Computed values

At the r²SCAN level, interstitial Br in Co6Al19 [C2/m] shows a change in total magnetic moment of the cell on adding one Br atom of 0.00 Bohr magnetons.